Computed values

| Compound | Space group | System | Functional | Result | experimental value |
|---|---|---|---|---|---|
| HRhS2 | Pmn2_1, orthorhombic | +1.6% biaxial strain in (010), no Poisson relaxation | r²SCAN+D3(BJ) | E(ε) − E(0) 4.880 meV/atom; average of the two in-plane principal stresses (tension taken as positive) 3.176 GPa | - |
| C2H7N5O4 | P2_1/c, monoclinic | - | r²SCAN+rVV10 | convex hull distance ΔE_hull 412 meV/atom; cohesive energy per atom 4.05 eV/atom; crystal density 1.78 g/cc | - |
| Y2O3 | R-3c | at 300 K | r2SCAN meta-GGA | phonon frequency below which 50% of the heat is carried for a grain size of 100 nm 93 cm⁻¹; phonon frequency below which 90% of the heat is carried for a grain size of 100 nm 217 cm⁻¹ | - |
| C15H10ClFO | P-1, triclinic | - | r²SCAN+rVV10 | electron effective mass at 10° from [1−10] 3.9 mₑ; electron effective mass at 24° from [110] 8.6 mₑ | - |
| Mg2CrN3 | Cmc2_1, orthorhombic | - | r2SCAN meta-GGA | conduction-band effective mass 1.80 mₑ | - |
| Cd2ZnTeO6 | R3 | - | r²SCAN + SOC | valence-band spin splitting 16 meV; magnitude of the conduction-band spin splitting 0.00 meV | - |
| BaAu2F8 | I422, tetragonal | - | r2SCAN meta-GGA | Ba 5p PDOS per atom integrated over occupied states 6.0; DOS-weighted average of E − E_VBM over occupied Ba 5p states -9.54 eV; Au 5d PDOS per atom integrated over occupied states 8.6; DOS-weighted average of E − E_VBM over occupied Au 5d states -2.64 eV; F 2p PDOS per atom integrated over occupied states 5.6; DOS-weighted average of E − E_VBM over occupied F 2p states -2.71 eV | - |
| LaSnBi3 | Pbcm, orthorhombic | - | r²SCAN+rVV10 | average volume of lanthanum atoms by Bader partitioning 24.2 Å3; average volume of tin atoms by Bader partitioning 28.5 Å3; average volume of bismuth atoms by Bader partitioning 34.8 Å3 | - |
| WMo2 | Fd-3m, cubic | - | r2SCAN meta-GGA | mean density of states in a window of roughly ±0.2 eV centred on EF 1.204 states/eV per atom | - |
| CdSe | Fm-3m | - | r²SCANh | ε(0) 37.2 | CdSe (P63mc): static permittivity 9.7 (low frequency) |
| C16H22N4NiO10S2 | P-1, triclinic | - | r²SCAN+rVV10 | convex hull distance ΔE_hull 183 meV/atom; cohesive energy per atom 4.72 eV/atom; crystal density 1.76 g/cc | - |
| SrSiS3 | C2/m, monoclinic | - | r2SCAN meta-GGA | convex hull distance ΔE_hull 41 meV/atom; cohesive energy per atom 4.53 eV/atom; crystal density 2.98 g/cc | - |
| Zn3Al2SeS5 | R3, rhombohedral | - | r2SCAN meta-GGA | phonon contribution to the Helmholtz free energy (T = 50 K) 43 meV/atom; phonon contribution to the Helmholtz free energy (T = 100 K) 40 meV/atom; phonon contribution to the Helmholtz free energy (T = 200 K) 25 meV/atom; phonon contribution to the Helmholtz free energy (T = 298 K) 1 meV/atom; phonon contribution to the Helmholtz free energy (T = 600 K) -115 meV/atom; phonon contribution to the Helmholtz free energy (T = 1000 K) -326 meV/atom | - |
| La2Pt8P | Amm2, orthorhombic | +1.6% [100] uniaxial strain | PET-OMAD-S (machine-learned potential) | E(ε) − E(0) 2.459 meV/atom; uniaxial stress (+ tensile, − compressive) 2.733 GPa | - |
| TlPt3O6 | Cmmm, orthorhombic | - | DFT (PBEsol) | magnetic moment 0.00 Bohr magnetons per atom | - |
| Tl3MgHg2F9 | P-3m1, trigonal | - | r2SCAN meta-GGA | asymmetry parameter of the electric field gradient at Mg 0.00 | - |